compound & space group & method & unit cell volume (Z = 4) [Å³] & volume per atom [Å³] \\
\hline
TiCr$_2$O$_4$ & I4$_1$/amd & r2SCAN+U & 344.4 & 12.30 \\